First-principles data

NbVSn4 in I4/mcm by r2SCAN → unit cell volume 526.6 Å³, number of formula units Z 4, volume per atom 21.94 Å³
PbSi2C3 in P3m1 by PBE → unit cell volume (6 atoms) 78.08 Å³
InAl2As3 in Imm2 by PBE → cell volume 306.4 Å³, number of formula units Z 2, volume per atom 25.53 Å³
Ag2MgO2 in P-3m1 by r2SCAN → unit cell volume (80 atoms) 1125 Å³